Computed values

(10-10)-oriented Sc2CO surface (space group P-6m2, No. 187) / r²SCAN (remark: on the ScC side of (10−10), with the saddle 0.80 eV below the gas) / r²SCAN barrier height E_b for dissociative chemisorption of gaseous NH3: 0.00 eV